Calculated properties

formula & expt. & functional & r2SCAN electronic dielectric constant \\
\hline
chalcopyrite zinc silicon arsenide & electronic permittivity = 10.308 (in the basal plane) & r²SCAN & 10.91 \\